crystal, symmetry, theory, bulk elastic modulus [GPa]
tetragonal K2CuV2O7, #113, r2SCAN+rVV10, 44
monoclinic Ta5W, #12, r²SCAN, 216